Computed values

| Formula | System | Theory | Remark | Highest-frequency Γ mode without LO–TO splitting [cm^-1] |
|---|---|---|---|---|
| cubic triniobium tin | +1% uniaxial deformation along [111] | MACE-MPA-0 (machine-learned potential) | without LO-TO splitting | 145 |